MACE-MPA-0 (machine-learned potential) run on RuCu₂Al (P4/mmm) finished: unit cell volume = 51.64 Å³, number of formula units Z = 1
GGA-PBEsol run on CuAgIn2Te4 (Pm) finished: unit cell volume = 249.4 Å³, number of atoms in the cell = 8
rigid-ion Morse (force field) run on GeSn₃O₈ (P2/m) finished: unit cell volume (12 atoms) = 135.6 Å³, volume per atom = 11.30 Å³
r²SCAN run on Li₁₀Mg₉Ta₄O₂₄ (P1) finished: unit cell volume (47 atoms) = 446.5 Å³
r2SCAN+U run on MnThI₆ (R3) finished: unit cell volume (hexagonal axes) = 1066 Å³, number of formula units Z = 3, volume per atom = 44.42 Å³
GGA-PBEsol run on Ba₃Ag₂Cd₂As₄ (P3̄m1) finished: unit cell volume = 293.6 Å³, number of formula units Z = 1
PBE+D3 run on Mg₂CdP₂ (P4̄m2) finished: unit cell volume (Z = 1) = 99.96 Å³
r²SCAN run on W₅Cr (P4/mmm) finished: unit cell volume (6 atoms) = 91.25 Å³
OFR2 run on WMoGe₄ (Cmmm) finished: unit cell volume = 179.3 Å³, number of formula units Z = 2
r²SCAN run on NiZn₂ (P4/mmm) finished: unit cell volume (3 atoms) = 43.77 Å³, volume per atom = 14.59 Å³
GGA-PBEsol run on Al₃InN₄ (Pm3̄m) finished: unit cell volume = 76.89 Å³, number of atoms in the cell = 8
r2SCAN+U run on CaTiMo(AsO4)3 (R3c) finished: unit cell volume (hexagonal axes, 108 atoms) = 1581 Å³
GGA-PBEsol run on MoGeP (P4/nmm) finished: unit cell volume = 88.85 Å³, number of formula units Z = 2
BEEF-vdW run on Hf2TiVTa4Ge4 (Amm2) finished: unit cell volume (Z = 2) = 426.6 Å³
r²SCAN run on CsTl2CrTe3 (Pm) finished: unit cell volume = 567.7 Å³, number of formula units Z = 2
GGA-PBEsol run on chalcopyrite CuBS₂ finished: unit cell volume = 220.2 Å³, number of formula units Z = 4